{"compound": "Sc₅Te₂", "space_group": "No. 63", "method": "PBEsol", "volume of the unit cell [Å³]": 621.0, "number of formula units Z": 4, "volume per atom [Å³]": 22.18}
{"compound": "ZnPb", "space_group": "No. 221", "method": "PBE", "volume of the unit cell [Å³]": 49.03, "number of atoms in the cell": 2}
{"compound": "Ta₂WNb₂", "space_group": "No. 107", "method": "PET-OMat-S (machine-learned potential)", "volume of the unit cell (Z = 2) [Å³]": 177.8}
{"compound": "NbCo₆Ge₆", "space_group": "No. 191", "method": "PBEsol", "volume of the unit cell (13 atoms) [Å³]": 163.6}
{"compound": "Ba8SnO6", "space_group": "Amm2", "method": "r2SCAN", "volume of the unit cell [Å³]": 818.1, "number of formula units Z": 2, "volume per atom [Å³]": 27.27}
{"compound": "osbornite (TiN)", "method": "PET-OMAD-S (machine-learned potential)", "volume of the unit cell (8 atoms) [Å³]": 74.24, "volume per atom [Å³]": 9.280}
{"compound": "ZrIr₂Zn", "space_group": "No. 123", "method": "r2SCAN+SOC", "volume of the unit cell (Z = 1) [Å³]": 62.04, "volume per atom [Å³]": 15.51}
{"compound": "HfTa₃Si₄", "space_group": "No. 47", "method": "PET-OMAD-S (machine-learned potential)", "volume of the unit cell [Å³]": 126.7, "number of formula units Z": 1}
{"compound": "Zn₈I₂O₁₅", "space_group": "No. 162", "method": "r2SCAN", "volume of the unit cell [Å³]": 266.0, "number of atoms in the cell": 25}
{"compound": "Cr3Ir", "space_group": "Pm-3n", "method": "HSE06+D3", "volume of the unit cell (Z = 2) [Å³]": 108.8}
{"compound": "RbSc₂Br₇", "space_group": "No. 65", "method": "MS0", "volume of the unit cell (20 atoms) [Å³]": 645.5}
{"compound": "ZnIn₂Te₄", "space_group": "No. 111", "method": "r2SCAN+rVV10", "volume of the unit cell [Å³]": 234.3, "number of atoms in the cell": 7}
{"compound": "Pb₂BrCl₃", "space_group": "No. 31", "method": "r2SCAN+rVV10", "volume of the unit cell [Å³]": 318.5, "number of atoms in the cell": 12, "volume per atom [Å³]": 26.54}
{"compound": "Pd₆AlSn₂", "space_group": "No. 189", "method": "SevenNet-0 (machine-learned potential)", "remark": "doubtful: it relaxed to a cell whose proportions differ from the given one's by over 8%", "volume of the unit cell (9 atoms) [Å³]": 148.2}
{"compound": "YMnCuGe₂", "space_group": "No. 119", "method": "r2SCAN", "volume of the unit cell [Å³]": 174.4, "number of atoms in the cell": 10}
{"compound": "Ta₂NbCo₉", "space_group": "No. 164", "method": "PBE", "volume of the unit cell (12 atoms) [Å³]": 143.7}
{"compound": "LaZnGa₃", "space_group": "No. 119", "method": "PBEsol", "volume of the unit cell [Å³]": 192.7, "number of formula units Z": 2}
{"compound": "LiNi₂Cu₃", "space_group": "No. 166", "method": "r2SCAN+rVV10", "volume of the unit cell (hexagonal axes) [Å³]": 391.3, "number of formula units Z": 6, "volume per atom [Å³]": 10.87}
{"compound": "Hf3Zr3Fe8In2", "space_group": "Cm", "method": "PBEsol", "volume of the unit cell [Å³]": 474.5, "number of formula units Z": 2}
{"compound": "Heusler FeCo₂Ge", "space_group": "No. 225", "method": "r2SCAN", "volume of the unit cell (16 atoms) [Å³]": 185.4, "volume per atom [Å³]": 11.59}
{"compound": "CsMgKTe₂", "space_group": "No. 12", "method": "PBEsol", "volume of the unit cell (20 atoms) [Å³]": 847.6}
{"compound": "FeNi", "space_group": "No. 51", "method": "PBEsol", "volume of the unit cell [Å³]": 43.13, "number of atoms in the cell": 4}
{"compound": "tetradymite-type Sb₂Te₂Se", "space_group": "No. 166", "method": "PBEsol", "volume of the unit cell (hexagonal axes) [Å³]": 447.1, "number of atoms in the cell": 15}
{"compound": "LuInNb2O8", "space_group": "Cm", "method": "SevenNet-0 (machine-learned potential)", "volume of the unit cell (Z = 2) [Å³]": 360.8}
{"compound": "YSc₂In₂N₅", "space_group": "No. 160", "method": "PBE", "volume of the unit cell (hexagonal axes, Z = 3) [Å³]": 382.2, "volume per atom [Å³]": 12.74}
{"compound": "ScHBr", "space_group": "R-3m", "method": "r2SCAN+rVV10", "volume of the unit cell (hexagonal axes, 18 atoms) [Å³]": 307.1}
{"compound": "Eu₂Ag₂Pb", "space_group": "No. 136", "method": "PBE+U", "volume of the unit cell (10 atoms) [Å³]": 292.1}
{"compound": "Mg₂Mn₂Ni₁₁In₇", "space_group": "No. 12", "method": "PBE", "volume of the unit cell [Å³]": 666.2, "number of formula units Z": 2}
{"compound": "Ga₄PN₂As", "space_group": "No. 25", "method": "PBE", "volume of the unit cell (Z = 1) [Å³]": 132.0, "volume per atom [Å³]": 16.50}
{"compound": "TaCu₃Po₄", "space_group": "No. 215", "method": "r2SCAN", "volume of the unit cell [Å³]": 226.5, "number of formula units Z": 1}
{"compound": "In₃Al₂As₄Sb", "space_group": "No. 160", "method": "HSE06", "volume of the unit cell (hexagonal axes) [Å³]": 821.5, "number of atoms in the cell": 30}
{"compound": "Ta₃Cr₅", "space_group": "No. 65", "method": "PBEsol", "volume of the unit cell [Å³]": 217.4, "number of formula units Z": 2}